Calculated properties

crystal & symmetry & functional & result \\
\hline
groatite (NaCaMn₂H₂P₃O₁₂) & - & r2SCAN+U & stiffness coefficient c11 138 GPa; stiffness coefficient c12 60.3 GPa; stiffness coefficient c13 66.4 GPa; stiffness coefficient c22 158 GPa; stiffness coefficient c23 54.5 GPa; stiffness coefficient c33 133 GPa \\
LaMg2VN4 & Pmn21 & r2SCAN & stiffness coefficient c11 189 GPa; stiffness coefficient c12 113 GPa; stiffness coefficient c13 105 GPa; stiffness coefficient c22 147 GPa; stiffness coefficient c23 74.3 GPa; stiffness coefficient c33 209 GPa \\
ordered Mg₀.₅Zn₀.₅Rh₂Al & No. 123 & r2SCAN & stiffness coefficient c11 330 GPa; stiffness coefficient c12 112 GPa; stiffness coefficient c13 125 GPa; stiffness coefficient c33 314 GPa; stiffness coefficient c44 109 GPa; stiffness coefficient c66 95.7 GPa \\
Al₂Zn₃Se₆ & No. 146 & r2SCAN & stiffness coefficient c11 78.0 GPa; stiffness coefficient c12 30.2 GPa; stiffness coefficient c13 23.7 GPa; stiffness coefficient c33 107 GPa; stiffness coefficient c44 23.3 GPa; stiffness coefficient c14 0.1 GPa \\